1. Zr$_3$Pd$_4$Bi$_4$ (I$\bar{4}$2m, No. 121), hole carriers: HSE06 with spin–orbit coupling maximum power factor divided by relaxation time at 300 K 13 ×10¹⁰ W/(m K² s), maximum power factor divided by relaxation time at 600 K 33 ×10¹⁰ W/(m K² s), maximum power factor divided by relaxation time at 900 K 44 ×10¹⁰ W/(m K² s)
2. SrAg$_2$SnSe$_2$S$_2$ (C2, No. 5): HSE06 with spin–orbit coupling S (undoped, highest-σ direction, 600 K) -195 μV K⁻¹, S (undoped, highest-σ direction, 900 K) -128 μV K⁻¹, thermopower S at 600 K (undoped, direction of second-highest electrical conductivity) 103 μV K⁻¹, thermopower S at 900 K (undoped, direction of second-highest electrical conductivity) 113 μV K⁻¹, intrinsic thermopower along the third most conductive direction at 600 K -308 μV K⁻¹, intrinsic thermopower along the third most conductive direction at 900 K -214 μV K⁻¹
3. Na2Ta4O11 (R-3c), Ta vacancy, site 6b at 0 0 0: r²SCAN with HSE06 band edges (0/1-) CTL above the VBM 1.96 eV, (0/1-) CTL below the CBM 3.06 eV, (1-/5-) CTL above the VBM 2.06 eV, (1-/5-) CTL below the CBM 2.96 eV
4. SrNi2In (R-3m): r2SCAN strontium 4d density of states at the Fermi energy per eV per strontium atom 0.31, nickel 3d density of states at the Fermi energy per eV per nickel atom 0.71, indium 5s density of states at the Fermi energy per eV per indium atom 0.034, indium 5p density of states at the Fermi energy per eV per indium atom 0.60
5. Ca4Mn2O7 (Cmce): r²SCAN+U √⟨u²⟩ per Cartesian component for Ca at 0 K 0.049 Å, √⟨u²⟩ per Cartesian component for Mn at 0 K 0.037 Å, √⟨u²⟩ per Cartesian component for O at 0 K 0.059 Å
6. YHfN (P$\bar{6}$m2, No. 187): r2SCAN bulk modulus K 120 GPa
7. NbW$_2$Se$_4$S$_2$ (R3m, No. 160): r²SCAN+rVV10 absolute value of the spin moment μ$_S$ at the Nb site (SOC included) 0.38 μB
8. Ba$_5$Pd$_2$Ga (I4/mcm, No. 140): r2SCAN Fermi-level density of states 0.59 per eV per atom
9. 2H-NbTe$_2$ (P6$_3$/mmc, No. 194): r²SCAN+rVV10 Nb 4d orbital occupancy per atom 4.3, occupied Nb 4d band center relative to the Fermi level -2.40 eV, Te 5s orbital occupancy per atom 1.8, occupied Te 5s band center relative to the Fermi level -11.21 eV, Te 5p orbital occupancy per atom 4.2, occupied Te 5p band center relative to the Fermi level -2.85 eV
10. Mg$_3$TeSe$_2$ (Cc, No. 9): r²SCAN+rVV10 m$_e$* 0.21 mₑ
11. Li$_2$SiSe$_3$ (Cmc2$_1$, No. 36): r2SCAN total magnetic moment per atom 0.00 Bohr magnetons per atom
12. Ba$_3$GdTiS$_6$ (R$\bar{3}$c, No. 167): r²SCAN+rVV10 energy above the ground-state hull 0.0 meV per atom, E$_{coh}$ per atom 5.45 eV per atom, volumetric mass density 4.73 g/cm^3